## Y3CBi (P63/mmc), (10-10) surface, 5.8 Å film
DFT-r2SCAN results
mean nearest-neighbour distance: 2.603 Å
slab thickness between the outermost nuclei: 3.690 Å
shortest interatomic contact: 2.391 Å

## AgPdSn (#216), cell parameters taken from AgAuSn
DFT-r2SCAN results
mean nearest-neighbour distance: 2.793 Å
⟨d⟩ from the Pd site to its 8 NNs: 2.793 Å

## Au₃Cu₂Ge (110) surface (#123), t_film = 8.8 Å
DFT-r2SCAN results
mean nearest-neighbour distance: 2.655 Å
slab thickness between the outermost nuclei: 6.860 Å
shortest interatomic contact: 2.597 Å

## CaMgAl (101̄0) surface (#189), t_film = 6.8 Å
DFT-r2SCAN results
mean nearest-neighbour distance: 2.961 Å
slab thickness between the outermost nuclei: 5.337 Å
shortest interatomic contact: 2.859 Å